Task: estimate the r²SCAN+U result for Ho-211 (BaHo2CuO5).
Answer: formation enthalpy -3.12 eV/atom